{"compound": "WMoGeSi3", "space_group": "P4mm", "method": "optB88-vdW", "unit cell volume [Å³]": 85.59, "number of formula units Z": 1, "volume per atom [Å³]": 14.27}
{"compound": "W2IrNi", "space_group": "Pmmm", "method": "TM", "unit cell volume [Å³]": 56.17, "number of formula units Z": 1}
{"compound": "Cs4Ga3BSe12", "space_group": "P1", "method": "PBE", "unit cell volume [Å³]": 686.0, "number of formula units Z": 1}
{"compound": "Bi3SbSe3Te3", "space_group": "Pm", "method": "PBE+D3(BJ)", "unit cell volume (10 atoms) [Å³]": 303.9}